Simulation summary

Crystal, Space group, Theory, Result
cubic Zr3SnO8, "P-43m, no. 215", HSE12s+SOC, unit cell volume 131.9 Å³; number of formula units Z 1; volume per atom 10.99 Å³
podlesnoite (BaCa2(CO3)2F2), -, DFT-r2SCAN, cell volume V (52 atoms) 687.4 Å³; volume per atom 13.22 Å³
Ta2Pd, I4/mcm, DFT-PBEsol, cell volume V 203.9 Å³; number of formula units Z 4; volume per atom 16.99 Å³
monoclinic PdNi3Ge2Si2, "Pm, no. 6", DFT-PBEsol, cell volume V (8 atoms) 105.4 Å³
triclinic PtAu2ZrO5, "P-1, no. 2", DFT-r2SCAN, volume of the conventional unit cell (54 atoms) 712.3 Å³
orthorhombic YScIr2, "Cmmm, no. 65", DFT-r2SCAN, unit cell volume 146.2 Å³; number of atoms in the cell 8; volume per atom 18.28 Å³
monoclinic In3AlAs4, "Cm, no. 8", CHGNet 0.3.0 (machine-learned potential), cell volume 445.7 Å³; number of formula units Z 2
monoclinic ZrSnO4, "P2/c, no. 13", r²SCAN+rVV10, conventional cell volume 145.3 Å³; number of formula units Z 2
tetragonal Fe4CoPtNi2, "P4mm, no. 99", PET-OMat-S (machine-learned potential), conventional cell volume (8 atoms) 97.28 Å³
monoclinic HfSnS4, "C2/c, no. 15", PET-OMAD-S (machine-learned potential), unit cell volume 1137 Å³; number of formula units Z 8; volume per atom 23.69 Å³
CuPt-ordered AlGaAs2, R3m, DFT (LDA), "unit cell volume (hexagonal axes, 12 atoms) 268.4 Å³; volume per atom 22.36 Å³"
tetragonal Sr2ZrSnO6, "P4/mmm, no. 123", DFT-PBE, cell volume (Z = 1) 142.1 Å³
Al2SeS, R3m, r²SCAN+rVV10, conventional cell volume (hexagonal axes) 280.1 Å³; number of formula units Z 3
vacancy-ordered double perovskite Rb2MoBr6, -, r²SCAN+U+rVV10, unit cell volume (Z = 4) 1143 Å³; volume per atom 31.75 Å³
InAl4N5, R3m, DFT-PBEsol, cell volume V (hexagonal axes) 342.5 Å³; number of atoms in the cell 30
La4Zr3TiSi4, I-42m, PET-OMAD-S (machine-learned potential), unit cell volume 562.6 Å³; number of formula units Z 2
tetragonal Gd2Os, "I4/mmm, no. 139", DFT-r2SCAN, unit cell volume (6 atoms) 156.7 Å³; volume per atom 26.12 Å³
orthorhombic CsLi2Br3, "Cmcm, no. 63", r²SCAN+rVV10, cell volume 717.1 Å³; number of formula units Z 4
hexagonal ZrMoN2, "P-6m2, no. 187", DFT (LDA), conventional cell volume 42.95 Å³; number of formula units Z 1
trigonal Ag2CoAl3, "P3m1, no. 156", DFT-PBEsol, cell volume 90.04 Å³; number of atoms in the cell 6; volume per atom 15.01 Å³
AlIn3Se8, Cm, r²SCAN+D3(BJ), unit cell volume 604.7 Å³; number of atoms in the cell 24
tetragonal In5Bi3, "I4/mcm, no. 140", r²SCAN+rVV10, volume of the conventional unit cell (Z = 4) 901.4 Å³; volume per atom 28.17 Å³
monoclinic Co8Rh3, "C2/m, no. 12", DFT-PBEsol, conventional cell volume (Z = 2) 251.1 Å³
orthorhombic FeCoPdNi, "Pmmm, no. 47", DFT-PBEsol, unit cell volume (4 atoms) 47.11 Å³; volume per atom 11.78 Å³
tetragonal KIr2As2, "I4/mmm, no. 139", DFT-r2SCAN, cell volume V (10 atoms) 216.3 Å³; volume per atom 21.63 Å³
Mg9ZnCd2O12, C2/m, DFT-PBE, volume of the conventional unit cell 496.1 Å³; number of formula units Z 2
orthorhombic ScWMo, "Imma, no. 74", DFT-r2SCAN, unit cell volume 219.0 Å³; number of atoms in the cell 12; volume per atom 18.25 Å³
cubic LaEuMg4, "F-43m, no. 216", r²SCAN+rVV10, unit cell volume 681.1 Å³; number of atoms in the cell 24
rhombohedral Sc4Pt3In, "R-3m, no. 166", r²SCAN+rVV10, "unit cell volume (hexagonal axes, 24 atoms) 445.6 Å³"
hexagonal LaAuSn, "P6_3mc, no. 186", DFT-PBE, unit cell volume 159.1 Å³; number of atoms in the cell 6; volume per atom 26.52 Å³
orthorhombic Sr3P4, "Fdd2, no. 43", DFT-PBEsol, unit cell volume (56 atoms) 1408 Å³
NaCl-type ZnTe, -, DFT-PBE, cell volume V 192.5 Å³; number of atoms in the cell 8